CaNiZn<sub>4</sub> (#187) by r2SCAN+rVV10 => volume of the conventional unit cell 96.47 Å³, number of atoms in the cell 6, volume per atom 16.08 Å³
LiAg<sub>2</sub> (#164) by DFT (PBE) => volume of the conventional unit cell (Z = 1) 50.83 Å³, volume per atom 16.94 Å³
Mg<sub>4</sub>NSbBr<sub>2</sub> (#119) by DFT (PBEsol) => volume of the conventional unit cell 333.2 Å³, number of formula units Z 2
Sc2AlRu3 (P-3m1) by PET-MAD-S 1.6 (machine-learned potential) => volume of the conventional unit cell 92.07 Å³, number of atoms in the cell 6